compound & symmetry & functional & result & measured \\
\hline
bismuth sulfide (Bi₃S₄) & #166 & r2SCAN+rVV10 & E_above_hull 113 meV atom⁻¹; atomization energy per atom 3.17 eV/atom; DOS(EF) 0.32 per eV per atom; γ_band 5.32 mJ/(mol K²); density ρ 6.84 g/cm3; formation energy E_f calculated with spin–orbit coupling (SOC) -0.244 eV/atom & - \\
L21 AsCo₂Mn & - & DFT (r2SCAN) & E_above_hull 60 meV atom⁻¹; atomization energy per atom 4.08 eV/atom; DOS(EF) 0.28 per eV per atom; γ_band 2.64 mJ/(mol K²); density ρ 8.72 g/cm3 & - \\
intermetallic Hf₁₁Ni₄Zn₉ & #65 & DFT (r2SCAN) & E_above_hull 3 meV atom⁻¹; atomization energy per atom 4.58 eV/atom; DOS(EF) 0.47 per eV per atom; γ_band 26.6 mJ/(mol K²); density ρ 11.4 g/cm3; formation energy E_f calculated with spin–orbit coupling (SOC) -0.340 eV/atom & - \\
palladium chromium telluride (PdCr₂Te₄) & #227 & r2SCAN+rVV10 & E_above_hull 57 meV atom⁻¹; atomization energy per atom 3.51 eV/atom; DOS(EF) 0.45 per eV per atom; γ_band 7.49 mJ/(mol K²); density ρ 6.76 g/cm3; formation energy E_f calculated with spin–orbit coupling (SOC) -0.368 eV/atom & - \\
intermetallic Ba₂SrSn₂ & #127 & DFT (r2SCAN) & E_above_hull 93 meV atom⁻¹; atomization energy per atom 3.20 eV/atom; DOS(EF) 0.84 per eV per atom; γ_band 9.85 mJ/(mol K²); density ρ 4.80 g/cm3; formation energy E_f calculated with spin–orbit coupling (SOC) -0.725 eV/atom & - \\
hafnium rhenium silicide (HfReSi₂) & #55 & DFT (r2SCAN) & E_above_hull 57 meV atom⁻¹; atomization energy per atom 6.43 eV/atom; DOS(EF) 0.48 per eV per atom; γ_band 4.52 mJ/(mol K²); density ρ 11.35 g/cm3; formation energy E_f calculated with spin–orbit coupling (SOC) -0.612 eV/atom & - \\
SrLa5Se8 & I-4 & r2SCAN+rVV10 & E_above_hull 5 meV atom⁻¹; atomization energy per atom 5.55 eV/atom; DOS(EF) 0.60 per eV per atom; γ_band 20.0 mJ/(mol K²); density ρ 6.26 g/cm3 & - \\
Ca2CoIr3 & R-3m & DFT (r2SCAN) & E_above_hull 23 meV atom⁻¹; atomization energy per atom 5.45 eV/atom; DOS(EF) 0.74 per eV per atom; γ_band 10.50 mJ/(mol K²); density ρ 11.53 g/cm3; formation energy E_f calculated with spin–orbit coupling (SOC) -0.407 eV/atom & - \\
intermetallic Ba₅Al & #123 & DFT (r2SCAN) & E_above_hull 28 meV atom⁻¹; atomization energy per atom 2.36 eV/atom; DOS(EF) 0.48 per eV per atom; γ_band 6.78 mJ/(mol K²); density ρ 3.50 g/cm3 & - \\
thallium silver tin sulfide (Tl₂AgSn₃S₈) & #160 & r2SCAN+rVV10 & E_above_hull 66 meV atom⁻¹; atomization energy per atom 3.46 eV/atom; DOS(EF) 0.28 per eV per atom; γ_band 9.2 mJ/(mol K²); density ρ 4.94 g/cm3; formation energy E_f calculated with spin–orbit coupling (SOC) -0.373 eV/atom & - \\
alpha-CNb₂ & #62 & DFT (r2SCAN) & E_above_hull 0.0 meV atom⁻¹; atomization energy per atom 7.42 eV/atom; DOS(EF) 0.20 per eV per atom; γ_band 1.44 mJ/(mol K²); density ρ 7.78 g/cm3 & CNb2 (hexagonal): density = 7.8 g/cm³ (298 K); CNb2 (hexagonal, P63/mmc): cohesive energy = 8.1 eV per atom (atomization energy from thermochemical data at 298 K); NbC0.5 (alloy, orthorhombic): Sommerfeld coefficient = 0.839 mJ/(mol K²) \\
Au8GaGe2 & P2/m & DFT (r2SCAN) & E_above_hull 68 meV atom⁻¹; atomization energy per atom 3.43 eV/atom; DOS(EF) 0.32 per eV per atom; γ_band 8.2 mJ/(mol K²); density ρ 14.67 g/cm3; formation energy E_f calculated with spin–orbit coupling (SOC) 0.022 eV/atom & - \\
intermetallic V₅Mo₄Zn & #123 & DFT (r2SCAN) & E_above_hull 34 meV atom⁻¹; atomization energy per atom 4.83 eV/atom; DOS(EF) 0.68 per eV per atom; γ_band 15.9 mJ/(mol K²); density ρ 8.22 g/cm3 & - \\
intermetallic FeCu₆Zn₃ & #11 & DFT (r2SCAN) & E_above_hull 57 meV atom⁻¹; atomization energy per atom 3.27 eV/atom; DOS(EF) 0.34 per eV per atom; γ_band 7.9 mJ/(mol K²); density ρ 8.69 g/cm3 & - \\
lanthanum rhodium platinum arsenide (La₂RhPt₃As₄) & #115 & DFT (r2SCAN) & E_above_hull 79 meV atom⁻¹; atomization energy per atom 5.21 eV/atom; DOS(EF) 0.37 per eV per atom; γ_band 8.7 mJ/(mol K²); density ρ 10.77 g/cm3; formation energy E_f calculated with spin–orbit coupling (SOC) -1.011 eV/atom & - \\
intermetallic Pd₈In₂Sn & #12 & DFT (r2SCAN) & E_above_hull 44 meV atom⁻¹; atomization energy per atom 4.19 eV/atom; DOS(EF) 0.43 per eV per atom; γ_band 11.3 mJ/(mol K²); density ρ 11.16 g/cm3; formation energy E_f calculated with spin–orbit coupling (SOC) -0.471 eV/atom & - \\